orthorhombic Sr2ScAlO5 (space group No. 36), 300 K / DFT (r2SCAN) / κL along a in a single 100 nm grain 6.9 W/mK / intragranular κ_lat along the b axis (grain size 100 nm) 2.0 W/mK / κL ∥ c (within one 100 nm grain) 2.1 W/mK